DFT results

ScZn3InO6 (scandium zinc indium oxide) (R3m, No. 160)
functional: MACE-MPA-0 (machine-learned potential)
cell volume V (hexagonal axes, 33 atoms): 426.3 Å³

ordered Hf0.5Ti0.5O2 (P2_12_12, No. 18)
functional: r2SCAN
cell volume (12 atoms): 134.3 Å³
volume per atom: 11.19 Å³